Simulation summary

Calculations on Fe3Pd12Ga intermetallic [P4/mmm, tetragonal] with r2SCAN meta-GGA yield a number of electrons in occupied 3d states per Fe atom of 6.3, an occupied Fe 3d band centre relative to E_F of -4.07 eV, a number of electrons in occupied 4d states per Pd atom of 9.3, an occupied Pd 4d band centre relative to E_F of -2.91 eV, a number of electrons in occupied 4s states per Ga atom of 1.2 and an occupied Ga 4s band centre relative to E_F of -6.51 eV. With r2SCAN meta-GGA, we obtain for the niobium vanadium germanide Nb4VGe3 [I4/mcm, tetragonal] a number of electrons in occupied 4p states per Ge atom of 2.9 and an occupied Ge 4p band centre relative to E_F of -3.77 eV. Calculations on the yttrium rhodium telluride Y6RhTe2 [P-62m, hexagonal] with r²SCAN+rVV10 yield a number of electrons in occupied 4d states per Y atom of 2.1, an occupied Y 4d band centre relative to E_F of -1.70 eV, a number of electrons in occupied 4d states per Rh atom of 8.4, an occupied Rh 4d band centre relative to E_F of -2.72 eV, a number of electrons in occupied 5s states per Te atom of 1.6 and an occupied Te 5s band centre relative to E_F of -12.53 eV. With r2SCAN meta-GGA, we obtain for YPd7Sn2 [I4/mmm] a number of electrons in occupied 4d states per Y atom of 2.0, an occupied Y 4d band centre relative to E_F of -2.95 eV, a number of electrons in occupied 4d states per Pd atom of 9.4, an occupied Pd 4d band centre relative to E_F of -2.96 eV, a number of electrons in occupied 5s states per Sn atom of 1.4 and an occupied Sn 5s band centre relative to E_F of -7.92 eV. With r2SCAN meta-GGA, we obtain for marcasite-type MnSb2 a number of electrons in occupied 3d states per Mn atom of 5.6, an occupied Mn 3d band centre relative to E_F of -3.21 eV, a number of electrons in occupied 5s states per Sb atom of 1.8, an occupied Sb 5s band centre relative to E_F of -9.42 eV, a number of electrons in occupied 5p states per Sb atom of 3.5 and an occupied Sb 5p band centre relative to E_F of -2.92 eV. With r2SCAN meta-GGA, we obtain for Hf2Zr8Ti intermetallic [C2/m, monoclinic] a number of electrons in occupied 5d states per Hf atom of 2.9, an occupied Hf 5d band centre relative to E_F of -1.40 eV, a number of electrons in occupied 4d states per Zr atom of 3.1, an occupied Zr 4d band centre relative to E_F of -1.42 eV, a number of electrons in occupied 3d states per Ti atom of 2.9 and an occupied Ti 3d band centre relative to E_F of -1.15 eV. Calculations on the zirconium iron silicide ZrFe10Si2 [Immm, orthorhombic] with r2SCAN meta-GGA yield a number of electrons in occupied 4d states per Zr atom of 3.2, an occupied Zr 4d band centre relative to E_F of -2.56 eV, a number of electrons in occupied 3d states per Fe atom of 6.8, an occupied Fe 3d band centre relative to E_F of -2.60 eV, a number of electrons in occupied 3p states per Si atom of 3.3 and an occupied Si 3p band centre relative to E_F of -4.44 eV. With r2SCAN meta-GGA, we obtain for Ca5InGa4 [P4/mmm] a number of electrons in occupied 4p states per Ga atom of 2.7 and an occupied Ga 4p band centre relative to E_F of -1.47 eV. Calculations on Ca3Ti2Si4O14 [C2/c] with r²SCAN+U yield a number of electrons in occupied 3d states per Ti atom of 2.1, an occupied Ti 3d band centre relative to the VBM of -3.25 eV, a number of electrons in occupied 3p states per Si atom of 0.9, an occupied Si 3p band centre relative to the VBM of -7.64 eV, a number of electrons in occupied 2p states per O atom of 5.2 and an occupied O 2p band centre relative to the VBM of -5.66 eV. Calculations on Ni4RhGa5 intermetallic [P4/mmm, tetragonal] with r2SCAN meta-GGA yield a number of electrons in occupied 4p states per Ga atom of 2.3 and an occupied Ga 4p band centre relative to E_F of -4.81 eV. Calculations on Sc4CSeS2 [P2/m] with r2SCAN meta-GGA yield a number of electrons in occupied 3d states per Sc atom of 1.8, an occupied Sc 3d band centre relative to E_F of -3.44 eV, a number of electrons in occupied 2p states per C atom of 3.5, an occupied C 2p band centre relative to E_F of -2.61 eV, a number of electrons in occupied 4p states per Se atom of 4.7 and an occupied Se 4p band centre relative to E_F of -5.01 eV. With r2SCAN meta-GGA, we obtain for chalcopyrite AlAgS2 a number of electrons in occupied 4d states per Ag atom of 9.9, an occupied Ag 4d band centre relative to the VBM of -2.62 eV, a number of electrons in occupied 3p states per Al atom of 1.6, a number of electrons in occupied 3p states per S atom of 4.9 and an occupied S 3p band centre relative to the VBM of -2.93 eV. Calculations on C7H8KNO3 [P21/c] with r²SCAN+rVV10 yield a number of electrons in occupied 3p states per K atom of 6.0, an occupied K 3p band centre relative to the VBM of -11.68 eV, a number of electrons in occupied 2p states per C atom of 2.7, an occupied C 2p band centre relative to the VBM of -4.92 eV, a number of electrons in occupied 2p states per O atom of 4.9 and an occupied O 2p band centre relative to the VBM of -3.29 eV. Calculations on Ag4Te2S [C2/m, monoclinic] with r2SCAN meta-GGA yield a number of electrons in occupied 3p states per S atom of 5.0 and an occupied S 3p band centre relative to E_F of -3.32 eV. With r2SCAN meta-GGA, we obtain for Co4Ni15Ge [P4/mmm] a number of electrons in occupied 4p states per Ge atom of 3.2 and an occupied Ge 4p band centre relative to E_F of -5.08 eV. Calculations on Mn2CuGeS4 [I-42m, tetragonal] with r2SCAN meta-GGA yield a number of electrons in occupied 3d states per Cu atom of 9.7, an occupied Cu 3d band centre relative to E_F of -2.36 eV, a number of electrons in occupied 3d states per Mn atom of 5.3, an occupied Mn 3d band centre relative to E_F of -3.61 eV, a number of electrons in occupied 4s states per Ge atom of 1.6 and an occupied Ge 4s band centre relative to E_F of -8.73 eV. Calculations on Ti6RuGa3 intermetallic [P2_1/m, monoclinic] with r2SCAN meta-GGA yield a number of electrons in occupied 4p states per Ga atom of 2.5 and an occupied Ga 4p band centre relative to E_F of -2.80 eV. With r2SCAN meta-GGA, we obtain for the rhodium boride Rh4B3 [R-3m, rhombohedral] a number of electrons in occupied 4d states per Rh atom of 8.2, an occupied Rh 4d band centre relative to E_F of -3.05 eV, a number of electrons in occupied 2p states per B atom of 2.3 and an occupied B 2p band centre relative to E_F of -4.64 eV. With r2SCAN meta-GGA, we obtain for Rh4Ga3Si [I4/mmm] a number of electrons in occupied 3p states per Si atom of 2.5 and an occupied Si 3p band centre relative to E_F of -5.34 eV. With r2SCAN meta-GGA, we obtain for Sr2Mg3Ag2 intermetallic [C2/m, monoclinic] a number of electrons in occupied 4d states per Ag atom of 9.9 and an occupied Ag 4d band centre relative to E_F of -5.17 eV. Calculations on ordered Ba0.5Ca1.5Ga [Cmmm, orthorhombic] with r2SCAN meta-GGA yield a number of electrons in occupied 5p states per Ba atom of 6.0, an occupied Ba 5p band centre relative to E_F of -14.56 eV, a number of electrons in occupied 4s states per Ga atom of 1.7, an occupied Ga 4s band centre relative to E_F of -5.79 eV, a number of electrons in occupied 4p states per Ga atom of 3.2 and an occupied Ga 4p band centre relative to E_F of -1.05 eV. With r²SCAN+rVV10, we obtain for BaO [P63/mmc] a number of electrons in occupied 5p states per Ba atom of 6.0, an occupied Ba 5p band centre relative to the VBM of -10.96 eV, a number of electrons in occupied 2p states per O atom of 5.4 and an occupied O 2p band centre relative to the VBM of -1.01 eV. Calculations on C16H12N4O4Zn [C2/c, monoclinic] with r²SCAN+rVV10 yield a number of electrons in occupied 3d states per Zn atom of 9.9, an occupied Zn 3d band centre relative to the VBM of -4.44 eV, a number of electrons in occupied 2p states per C atom of 2.7, an occupied C 2p band centre relative to the VBM of -4.95 eV, a number of electrons in occupied 2p states per O atom of 4.8 and an occupied O 2p band centre relative to the VBM of -2.81 eV. Calculations on the strontium tin silicide Sr5SnSi2 [I4/mcm, tetragonal] with r2SCAN meta-GGA yield a number of electrons in occupied 5s states per Sn atom of 1.7, an occupied Sn 5s band centre relative to E_F of -6.60 eV, a number of electrons in occupied 5p states per Sn atom of 4.4, an occupied Sn 5p band centre relative to E_F of -1.11 eV, a number of electrons in occupied 3p states per Si atom of 4.1 and an occupied Si 3p band centre relative to E_F of -1.40 eV. With r2SCAN meta-GGA, we obtain for CmIrH6 [R-3m, rhombohedral] a Cm 6d orbital occupancy per atom of 1.8, an occupied Cm 6d band center relative to the VBM of -3.36 eV, a Cm 5f orbital occupancy per atom of 7.1, an occupied Cm 5f band center relative to the VBM of -2.66 eV, a number of electrons in occupied 5d states per Ir atom of 7.9 and an occupied Ir 5d band centre relative to the VBM of -2.50 eV. Calculations on the potassium tungsten arsenide K6WAs4 [P6_3mc, hexagonal] with r²SCAN+rVV10 yield a number of electrons in occupied 3p states per K atom of 6.0, an occupied K 3p band centre relative to the VBM of -14.39 eV, a number of electrons in occupied 5d states per W atom of 4.8, an occupied W 5d band centre relative to the VBM of -2.16 eV, a number of electrons in occupied 4s states per As atom of 1.7 and an occupied As 4s band centre relative to the VBM of -9.50 eV. With r2SCAN meta-GGA, we obtain for NbWMoCr intermetallic [F-43m, cubic] a number of electrons in occupied 3d states per Cr atom of 5.1 and an occupied Cr 3d band centre relative to E_F of -1.67 eV. Calculations on the lanthanum hafnium iridium silicide La2HfIr4Si3 [P-4m2, tetragonal] with r2SCAN meta-GGA yield a number of electrons in occupied 5d states per La atom of 2.2, an occupied La 5d band centre relative to E_F of -2.95 eV, a number of electrons in occupied 4f states per La atom of 0.2, an occupied La 4f band centre relative to E_F of -2.26 eV, a number of electrons in occupied 5d states per Hf atom of 3.0 and an occupied Hf 5d band centre relative to E_F of -3.11 eV. With r2SCAN meta-GGA, we obtain for ordered PdIn0.75Ga0.25 [P4/mmm, tetragonal] a number of electrons in occupied 4s states per Ga atom of 1.0, an occupied Ga 4s band centre relative to E_F of -7.53 eV, a number of electrons in occupied 4p states per Ga atom of 2.1 and an occupied Ga 4p band centre relative to E_F of -4.10 eV. Calculations on the rubidium plutonium zirconium selenide Rb3Pu2ZrSe6 [C2/m, monoclinic] with r²SCAN+rVV10 yield a number of electrons in occupied 4p states per Se atom of 4.7 and an occupied Se 4p band centre relative to E_F of -3.52 eV. With r2SCAN meta-GGA, we obtain for AmB4O8 [C2/c, monoclinic] a number of electrons in occupied 6d states per Am atom of 1.2, an occupied Am 6d band centre relative to the VBM of -3.54 eV, a number of electrons in occupied 5f states per Am atom of 5.8, an occupied Am 5f band centre relative to the VBM of -1.23 eV, a number of electrons in occupied 2p states per B atom of 1.1 and an occupied B 2p band centre relative to the VBM of -6.24 eV. Calculations on the barium lanthanum chloride BaLaCl4 [C2/c, monoclinic] with r²SCAN+rVV10 yield a number of electrons in occupied 5p states per Ba atom of 5.7, an occupied Ba 5p band centre relative to E_F of -15.83 eV, a number of electrons in occupied 5d states per La atom of 1.7, an occupied La 5d band centre relative to E_F of -4.33 eV, a number of electrons in occupied 4f states per La atom of 0.2 and an occupied La 4f band centre relative to E_F of -3.42 eV.